First-principles data

When Sn_Bi in Sr3Bi2Se6 [#166] (1 out of 6) is calculated with HISS (remark: doubtful), the calculated maximum gap around the Fermi energy is 0.591 eV. When IrPtSn2 [P-3m1] is calculated with DFT-r2SCAN, the first-neighbor distance r(Ir–Sn) is 2.70 Å and the first-neighbor distance r(Pt–Sn) is 2.75 Å. We ran r2SCAN+U on Rb2CuClF3 [#41] and found that its average Bader charge of Rb is 0.89 e, its average Bader charge of Cu is 1.31 e, its average Bader charge of Cl is -0.73 e and its average Bader charge of F is -0.79 e. When NbMnC [#129] (double counting: fixed, bands: pbesol, kelvin: 600) is calculated with PBEsol+DMFT at 600 K with a fixed double counting, the share of the density of states projected onto magnetic ions at the poorer gap edge in dynamical mean-field theory (0 if there is no gap or a wide band sets it) is 0.00 %. When Ca2IrZnC [P4/mmm] (at 10 GPa) is calculated with DFT-r2SCAN, the volume per atom is 17.9 Å³ per atom. We ran DFT-r2SCAN on LaZn3Ga4 [#123] and found that its La 5d partial density of states at the Fermi level per eV per La atom is 0.26, its La 4f partial density of states at the Fermi level per eV per La atom is 0.080, its Zn 3d partial density of states at the Fermi level per eV per Zn atom is 0.008, its Ga 4s partial density of states at the Fermi level per eV per Ga atom is 0.040 and its Ga 4p partial density of states at the Fermi level per eV per Ga atom is 0.17. We ran DFT-r2SCAN on LiBa3SbO6 [#167] and found that its 2p orbital population per O atom (occupied states) is 5.3 and its centroid of the occupied O 2p PDOS (E_VBM = 0) is -1.40 eV. We ran DFT-r2SCAN on ScZn5 [#12] and found that its volume-specific absorption cross-section σ_abs/V of a small sphere in H₂O (400–700 nm) is 14 μm²/μm³ and its volume-specific absorption cross-section σ_abs/V of a small sphere in H₂O (700–1350 nm) is 5.1 μm²/μm³.